Gd2Mo4O15 (P-1) / r2SCAN meta-GGA / TDDFT absorption depth at 30.4 nm 18.3 nm / TDDFT absorption depth at 58.4 nm 12.2 nm / R(30.4 nm) from TDDFT 0.64 % / R(58.4 nm) from TDDFT 3.7 %
rock-salt silver monochloride, V_Ag defect / r²SCAN with HSE06 band edges (remark: further charges may be stable; The perfect crystal gains by a distortion that a defect or a carrier set off in another calculation, so it is probably unstable at 0 K, and these numbers are for the undistorted form) / (0/−1) thermodynamic transition level above the valence band edge 0.42 eV / (0/−1) thermodynamic transition level below the conduction band edge 1.99 eV
orthorhombic V4O9(OH) (Aem2) / r²SCAN+U / calculated band-gap energy 0.8 eV
CuCoF4 (Cmmm) / r²SCAN+U / net magnetization 0.3 μB/atom
monoclinic Ni2V2O7 (nickel(II) pyrovanadate) (P2_1/c) / r²SCAN+rVV10 / net magnetization 0.0 μB/atom
trigonal NiCu (P3m1), at 8 GPa / WC / net magnetization 0.2 μB/atom
tetragonal Ti2WAl (P4/mmm), neutral W_Ti defect, 32-atom cell, from the pure elements / r2SCAN meta-GGA / ΔEf 0.5 eV
P4/mmm TaRu(101) on C2/m Hf2Te(001) / r²SCAN+rVV10 / interfacial work of separation 2.39 J/m^2 / closest atomic contact across the interface 2.53 angstrom / contact potential Vc 1.17 eV
cubic Ag3(SO4)F (P-43m) / rev-vdW-DF2 / E_f -0.9 eV atom⁻¹
CuInHfS4 (Imma), F on S's site, site 8h at 0 0.01 0.25, in the growth that favours it most / r²SCAN with HSE06 band edges (remark: further charges may be stable) / formation energy at the VBM for charge state +1 -0.38 eV / formation energy at the VBM for charge state 0 0.91 eV
BaAu3Ni2 (P6/mmm) / PBEsol+DMFT / largest lasting magnetic moment of any d shell in the paramagnetic regime 0.293 Bohr magnetons / largest instantaneous d-shell magnetic moment 0.969 Bohr magnetons / quasiparticle mass enhancement factor m*/mb 2.033
NbMo6Cr (Cmmm) / r2SCAN meta-GGA / bulk elastic modulus 256 GPa
tetragonal Ti3MnRu4 (P4/mmm) / r2SCAN meta-GGA (remark: metallic, and in good metals electrons carry most of the heat) / B/G 1.97 / longitudinal elastic wave velocity (vl) 6.41 km s⁻¹ / shear wave velocity 3.53 km s⁻¹ / vm 3.93 km s⁻¹ / Debye temp. 482 K / κph,min 1.3 W/mK
PbSn2As2 (R-3m) / r²SCAN+rVV10 / density 7.51 g/cm^3 / E_hull (compound itself excluded from the hull) -16 meV atom⁻¹ / crystal binding energy relative to isolated atoms 3.34 eV atom⁻¹ / density of states at the Fermi level 0.26 per eV per atom
inverse spinel copper(II) gallate (Imma), (001) face, terminated by half a layer of Ga, with 2 O beneath, from the bulk band edges / r2SCAN meta-GGA / surface ionization energy 7.4 eV
hexagonal Zr3Ti2ZnSb3 (P6_3/mcm) / r²SCAN+rVV10 / average energy of a set of vacancies 1.82 eV
tetragonal MgTi2CrIr2Al2 (P-4m2) / r²SCAN with spin–orbit coupling / μ_orb of Al (spins ∥ b) 0.003 Bohr magnetons / orbital moment μL of Al for spins parallel to the c axis 0.002 Bohr magnetons
orthorhombic Ru2Ge (Pnma) / r2SCAN meta-GGA / average volume per atom 14 Å³/atom
Ta10Nb (C2/m) / r2SCAN meta-GGA / reflectivity (450 nm) 42 % / reflectivity (550 nm) 35 % / reflectivity (633 nm) 54 % / reflectivity (650 nm) 60 %
cubic ZrCu4Ag (F-43m) / DFT (PBEsol) / logarithmic average phonon frequency ω_log 16.5 meV / clean-limit London penetration depth 59 nm / ξ_clean 315 nm / superconducting gap anisotropy on the Fermi surface 41 % / electron–phonon coupling constant times mean square phonon energy 161 meV²
orthorhombic Hf2Zr3Zn3 (Immm) / r2SCAN meta-GGA / Vzz at the Hf nucleus -7.20 ×10²¹ V/m² / EFG asymmetry parameter η at the Hf site 0.69 / absolute value of eQV_zz/h at the hafnium nucleus 587 MHz / Hf NQR frequency ν_NQR (highest line) 119 MHz
CrTi2Te6 (C2/m) / r²SCAN+rVV10 / partial DOS of Cr 3d states at EF per eV and Cr atom 0.17 / partial DOS of Ti 3d states at EF per eV and Ti atom 0.30 / partial DOS of Te 5s states at EF per eV and Te atom 0.004 / partial DOS of Te 5p states at EF per eV and Te atom 0.24
NiAl(110) on top of SiO2(001) (α-cristobalite structure) / r²SCAN+rVV10 with HSE06 band edges / n-SBH 3.08 eV
tetragonal LaAu4Ga4 (P4_2/nmc) / r2SCAN meta-GGA / E_f -0.5 eV atom⁻¹
cubic PrBe13 (Fm-3c) / r2SCAN meta-GGA / second-order elastic constant C11 279 GPa / second-order elastic constant C12 25.7 GPa / second-order elastic constant C44 125 GPa
tetragonal Y3Rh2Sn (P4/mmm) / r2SCAN meta-GGA / Vzz at the Rh nucleus 2.40 ×10²¹ V/m² / EFG asymmetry parameter η at the Rh site 0.00 / Vzz at the Sn nucleus -17.2 ×10²¹ V/m² / EFG asymmetry parameter η at the Sn site 0.00
monoclinic CaCo3O(PO4)3 (P2_1/m) / r²SCAN+U / number of 3d electrons per cobalt atom in filled states 6.8 / mean energy of the filled cobalt 3d states measured from the valence band edge -4.74 eV / number of 3p electrons per phosphorus atom in filled states 1.0 / mean energy of the filled phosphorus 3p states measured from the valence band edge -5.25 eV / number of 2p electrons per oxygen atom in filled states 5.1 / mean energy of the filled oxygen 2p states measured from the valence band edge -3.08 eV
monoclinic IrNiAg3Ru2 (Cm) / DFT (PBEsol) / near-Fermi-level density of states (DOS, window half-width ≈ 0.2 eV) 1.195 states/eV per atom / spin polarization around the Fermi energy -4.67 % / largest local magnetic moment (spin contribution) 0.512 Bohr magnetons
orthorhombic Sr6Ir(CN2)2N3 (P2_12_12) / r2SCAN meta-GGA / bulk elastic modulus 64 GPa
Sr2ZnTeO6 (C2/m) / r²SCAN shifted to the HSE06 gap / RI at 589 nm (along b) 1.96 / RI at 589 nm (almost normal to the bc plane) 1.96 / RI at 589 nm (7° from the c axis) 1.97
tetragonal ZrCuAs2 (P4/nmm) / r2SCAN meta-GGA / λ at the reflectance dip 430 nm / reflectivity at the bottom of the spectral dip 45 %
monoclinic MnInF5 (C2/c) / HSE06 hybrid DFT / largest sphere-integrated Mn moment magnitude 4.18 Bohr magnetons